When Y2Mg17 [R-3m] is calculated with r2SCAN, the mean Bader basin volume V_Bader of Y is 24.0 Å³ and the mean Bader basin volume V_Bader of Mg is 15.9 Å³.

When SrPdCuP2 [I-4m2] is calculated with r2SCAN, the mean Bader basin volume V_Bader of Sr is 16.6 Å³, the mean Bader basin volume V_Bader of Pd is 18.0 Å³, the mean Bader basin volume V_Bader of Cu is 13.1 Å³ and the mean Bader basin volume V_Bader of P is 18.9 Å³.

We ran r2SCAN on TiSb2 [C2/m] and found that its mean Bader basin volume V_Bader of Ti is 11.7 Å³ and its mean Bader basin volume V_Bader of Sb is 28.4 Å³.

When Sr2Pt4AgZn3 [P-4m2] is calculated with r2SCAN, the mean Bader basin volume V_Bader of Sr is 17.8 Å³, the mean Bader basin volume V_Bader of Pt is 25.1 Å³, the mean Bader basin volume V_Bader of Ag is 19.4 Å³ and the mean Bader basin volume V_Bader of Zn is 14.1 Å³.

We ran r2SCAN+rVV10 on CaY2Bi2 [P4/mbm] and found that its mean Bader basin volume V_Bader of Ca is 16.6 Å³, its mean Bader basin volume V_Bader of Y is 20.5 Å³ and its mean Bader basin volume V_Bader of Bi is 44.2 Å³.

We ran r2SCAN+rVV10 on Fr4RuO4 [I4/m] and found that its mean Bader basin volume V_Bader of Fr is 36.6 Å³, its mean Bader basin volume V_Bader of Ru is 20.2 Å³ and its mean Bader basin volume V_Bader of O is 15.6 Å³.

When Hf2Nb3Ga4 [P21/c] is calculated with r2SCAN, the mean Bader basin volume V_Bader of Hf is 15.9 Å³, the mean Bader basin volume V_Bader of Nb is 16.6 Å³ and the mean Bader basin volume V_Bader of Ga is 19.2 Å³.

When LaAgOTe [P4/nmm] is calculated with r2SCAN, the mean Bader basin volume V_Bader of Ag is 20.2 Å³, the mean Bader basin volume V_Bader of La is 20.4 Å³, the mean Bader basin volume V_Bader of O is 13.8 Å³ and the mean Bader basin volume V_Bader of Te is 35.2 Å³.

When In5Br3Cl2 [C2/m] is calculated with r2SCAN+rVV10, the mean Bader basin volume V_Bader of In is 27.1 Å³, the mean Bader basin volume V_Bader of Br is 32.4 Å³ and the mean Bader basin volume V_Bader of Cl is 28.6 Å³.

We ran r2SCAN+rVV10 on Sb2TeS2 [C2/m] and found that its mean Bader basin volume V_Bader of Sb is 25.2 Å³, its mean Bader basin volume V_Bader of Te is 34.4 Å³ and its mean Bader basin volume V_Bader of S is 30.1 Å³.

When CdGa2I6 [R3] is calculated with r2SCAN+rVV10, the mean Bader basin volume V_Bader of Cd is 20.0 Å³, the mean Bader basin volume V_Bader of Ga is 17.1 Å³ and the mean Bader basin volume V_Bader of I is 47.2 Å³.

When Sr3ErRhO6 [R-3c] is calculated with r2SCAN, the mean Bader basin volume V_Bader of Sr is 16.1 Å³, the mean Bader basin volume V_Bader of Er is 13.2 Å³, the mean Bader basin volume V_Bader of Rh is 11.5 Å³ and the mean Bader basin volume V_Bader of O is 13.6 Å³.

When Rb2BiCu3F12 [C2/m] is calculated with r2SCAN+U, the mean Bader basin volume V_Bader of Rb is 25.4 Å³, the mean Bader basin volume V_Bader of Bi is 16.2 Å³, the mean Bader basin volume V_Bader of Cu is 8.8 Å³ and the mean Bader basin volume V_Bader of F is 14.2 Å³.

We ran r2SCAN+U on Magnéli phase V4O7 and found that its mean Bader basin volume V_Bader of V is 7.4 Å³ and its mean Bader basin volume V_Bader of O is 11.7 Å³.

We ran r2SCAN on Fe4RhAl5 [Pmmm] and found that its mean Bader basin volume V_Bader of Fe is 17.4 Å³, its mean Bader basin volume V_Bader of Rh is 22.6 Å³ and its mean Bader basin volume V_Bader of Al is 6.8 Å³.

When K2LiGeBr5 [Cmc21] is calculated with r2SCAN+rVV10, the mean Bader basin volume V_Bader of K is 21.4 Å³, the mean Bader basin volume V_Bader of Li is 3.8 Å³, the mean Bader basin volume V_Bader of Ge is 18.1 Å³ and the mean Bader basin volume V_Bader of Br is 39.9 Å³.

We ran r2SCAN+rVV10 on C10H11ClO3 [Cc] and found that its mean Bader basin volume V_Bader of C is 8.8 Å³, its mean Bader basin volume V_Bader of H is 6.2 Å³, its mean Bader basin volume V_Bader of O is 13.1 Å³ and its mean Bader basin volume V_Bader of Cl is 30.5 Å³.

We ran r2SCAN on Hf6MoFe5 [Cmmm] and found that its mean Bader basin volume V_Bader of Hf is 14.2 Å³, its mean Bader basin volume V_Bader of Mo is 20.5 Å³ and its mean Bader basin volume V_Bader of Fe is 17.3 Å³.

We ran r2SCAN on Ba2MgAg [Amm2] and found that its mean Bader basin volume V_Bader of Ba is 38.7 Å³, its mean Bader basin volume V_Bader of Mg is 35.0 Å³ and its mean Bader basin volume V_Bader of Ag is 50.8 Å³.

We ran r2SCAN on BaCuAuSn2 [I-4m2] and found that its mean Bader basin volume V_Bader of Ba is 27.3 Å³, its mean Bader basin volume V_Bader of Cu is 18.7 Å³, its mean Bader basin volume V_Bader of Au is 27.1 Å³ and its mean Bader basin volume V_Bader of Sn is 27.1 Å³.

We ran r2SCAN on Ti3CuC [Pm-3m] and found that its mean Bader basin volume V_Bader of Ti is 10.9 Å³, its mean Bader basin volume V_Bader of Cu is 23.6 Å³ and its mean Bader basin volume V_Bader of C is 13.6 Å³.

When CaIn2Se4 [Cccm] is calculated with r2SCAN+rVV10, the mean Bader basin volume V_Bader of Ca is 15.0 Å³, the mean Bader basin volume V_Bader of In is 18.9 Å³ and the mean Bader basin volume V_Bader of Se is 34.0 Å³.

When K2Si2O5 [Cc] is calculated with r2SCAN, the mean Bader basin volume V_Bader of K is 19.4 Å³, the mean Bader basin volume V_Bader of Si is 2.8 Å³ and the mean Bader basin volume V_Bader of O is 18.2 Å³.

When KTl2PuF6 [P-1] is calculated with r2SCAN+U, the mean Bader basin volume V_Bader of K is 19.2 Å³, the mean Bader basin volume V_Bader of Tl is 32.1 Å³, the mean Bader basin volume V_Bader of Pu is 19.0 Å³ and the mean Bader basin volume V_Bader of F is 17.2 Å³.

We ran r2SCAN on LiSr2Be(B2O5)(BO3) [P21/c] and found that its mean Bader basin volume V_Bader of Li is 3.1 Å³, its mean Bader basin volume V_Bader of Sr is 17.0 Å³, its mean Bader basin volume V_Bader of Be is 1.4 Å³, its mean Bader basin volume V_Bader of B is 1.6 Å³ and its mean Bader basin volume V_Bader of O is 16.1 Å³.

We ran r2SCAN+rVV10 on C8H5MnO3 [P21/c] and found that its mean Bader basin volume V_Bader of Mn is 9.1 Å³, its mean Bader basin volume V_Bader of H is 6.1 Å³, its mean Bader basin volume V_Bader of C is 10.7 Å³ and its mean Bader basin volume V_Bader of O is 19.4 Å³.

When Sc6Ga2CN [Fm-3m] is calculated with r2SCAN, the mean Bader basin volume V_Bader of Sc is 11.7 Å³, the mean Bader basin volume V_Bader of Ga is 35.3 Å³, the mean Bader basin volume V_Bader of C is 16.9 Å³ and the mean Bader basin volume V_Bader of N is 14.5 Å³.

We ran r2SCAN+U on Sr4LaFe4CrO15 [Cm] and found that its mean Bader basin volume V_Bader of Sr is 15.4 Å³, its mean Bader basin volume V_Bader of La is 17.2 Å³, its mean Bader basin volume V_Bader of Fe is 6.9 Å³, its mean Bader basin volume V_Bader of Cr is 6.4 Å³ and its mean Bader basin volume V_Bader of O is 12.0 Å³.

When Pb5TeO8 [P21/c] is calculated with r2SCAN, the mean Bader basin volume V_Bader of Pb is 24.3 Å³, the mean Bader basin volume V_Bader of Te is 8.6 Å³ and the mean Bader basin volume V_Bader of O is 14.2 Å³.

We ran r2SCAN on Zn17Ga2 [R-3m] and found that its mean Bader basin volume V_Bader of Zn is 15.1 Å³ and its mean Bader basin volume V_Bader of Ga is 20.5 Å³.

When Ag3NpF8 [I4/mmm] is calculated with r2SCAN+U, the mean Bader basin volume V_Bader of Ag is 17.4 Å³, the mean Bader basin volume V_Bader of Np is 15.3 Å³ and the mean Bader basin volume V_Bader of F is 13.1 Å³.

When Pd5PtBi2 [Pbam] is calculated with r2SCAN, the mean Bader basin volume V_Bader of Pd is 16.5 Å³, the mean Bader basin volume V_Bader of Pt is 19.0 Å³ and the mean Bader basin volume V_Bader of Bi is 18.5 Å³.